Computed values

Compound, Symmetry, Case, Functional, Remark, Result
tetragonal InAu₂Sc₃, "P4/mmm, no. 123", -, revTPSS, doubtful: it includes the strain energy of another functional's geometry, formation energy -0.7 eV/atom
CsCd4Sb3, P4/mmm, -, r2SCAN+rVV10, -, orbital-resolved DOS at E_F for Cd 4d (eV⁻¹ per Cd atom) 0.005; orbital-resolved DOS at E_F for Sb 5s (eV⁻¹ per Sb atom) 0.00; orbital-resolved DOS at E_F for Sb 5p (eV⁻¹ per Sb atom) 0.16
m-hafnium oxide, -, Si_Hf defect, HSE06, some electrons of Si_Hf(-2) may be the host's own, (2-/-) thermodynamic transition level above the valence band edge 4.99 eV; (2-/-) thermodynamic transition level below the conduction band edge 0.69 eV
cubic FeYLiH₆, "F4̄3m, no. 216", -, r2SCAN, -, atomic volume 8 Å3/atom
monoclinic ordered MgHf₀.₅Zr₀.₅N₂, "P2/m, no. 10", -, r2SCAN, -, atomization energy per atom with SOC 5.90 eV/atom
monoclinic magnesium metagermanate, "P2₁/m, no. 11", electron carriers, r2SCAN+SOC, -, thermopower S with 1e+18 carriers/cm³ at 900 K -518 μV K⁻¹; thermopower S with 1e+19 carriers/cm³ at 900 K -322 μV K⁻¹; thermopower S with 1e+20 carriers/cm³ at 900 K -144 μV K⁻¹
rhombohedral MgSrS₂O₈, "R3̄, no. 148", under biaxial strain of +3% in the (0001) plane, r2SCAN, without LO-TO splitting, top zone-centre optical mode 1172 cm⁻¹
K3ZnF6, P21/c, -, r2SCAN, -, atomic volume 16 Å3/atom
CaMg3O4, Cmmm, -, PBEsol, -, mean high-frequency relative permittivity 3.467; long-wavelength refractive index n_∞ averaged over polarisation directions 1.862
hexagonal EuOHCl, "P6₃mc, no. 186", -, r2SCAN, -, m_e* in the ab plane 0.44 m_e; electron effective mass along [001] 0.46 m_e
monoclinic ReTlBr₆, "C2/c, no. 15", -, r2SCAN+rVV10, -, magnitude of the Re spin magnetic moment with spin-orbit coupling 1.38 μB; net spin moment with SOC 1.94 μB per formula unit
orthorhombic AlKSeTe, "I2₁2₁2₁, no. 24", uniaxial [010] strain of +1.2%, r2SCAN, -, total energy per atom referenced to zero strain 0.574 meV atom⁻¹; uniaxial tensile stress (negative in compression) 0.472 GPa
tetragonal ZrCo₂Si₂, "I4/mmm, no. 139", under biaxial strain of +3% in the (100) plane, r2SCAN, -, unit-cell parameter c 9.888 Å; volumetric mass density 6.391 g/cc; nearest-neighbor distance averaged over all atoms 2.367 Å; shortest Co–neighbor distance in the first coordination shell 2.232 Å; longest Co bond length in the first coordination shell 2.272 Å; out-of-plane strain ε_⊥ for the (100) orientation -2.163 %
UIn3, Pm-3m, -, r2SCAN, -, free-carrier plasma frequency 4.86 eV; rms Fermi velocity ⟨v_F²⟩^(1/2) 7.33 ×10⁵ m/s; ρ_0 × λ 16.5 ×10⁻¹⁶ Ω m²
orthorhombic CoMgP, "Pnma, no. 62", -, r2SCAN, -, AFM ordering temperature (T_N) 95 K; mean-field transition temperature T_MF 132 K; energy width of the spin-wave spectrum 200 meV
monoclinic BiO₅As (112̄), "C2/c, no. 15", -, "HSE06, as a correction to r2SCAN+rVV10", -, "surface HSE06 ionization potential 8.59 eV; EA (HSE06, most stable surface) 6.18 eV"